Simulation summary

ZrSnS3Se (space group P3m1, no. 156) | PBE+D3(BJ) | volume of the unit cell: 136.3 Å³ | number of formula units Z: 1 | volume per atom: 22.71 Å³
LaRh2ZnIn2 (space group Cccm, no. 66) | DFT-r2SCAN | volume of the unit cell: 487.1 Å³ | number of formula units Z: 4